Simulation summary

Q: What does PBEsol give for SnAl3 in P6_3/mmc?
A: The volume of the unit cell (8 atoms) is 152.4 Å³ and the volume per atom is 19.05 Å³.

Task: estimate the r²SCAN+rVV10 result for C9H6O2 in P-1.
Answer: conventional cell volume (Z = 2) 330.8 Å³